First-principles data

Compound, Symmetry, Functional, Plasma frequency [eV], Root-mean-square Fermi velocity [×10⁵ m/s], Product of electrical resistivity ρ and carrier mean free path λ [×10⁻¹⁶ Ω m²], "ωp,min [eV]", ħω_p (max) [eV], Product of resistivity and electron mean free path along the most favourable axis [×10⁻¹⁶ Ω m²]
Sr2CaAg4Zn3, P-4m2, r²SCAN, 4.11, 5.37, 17.3, 3.34, 4.45, 15.2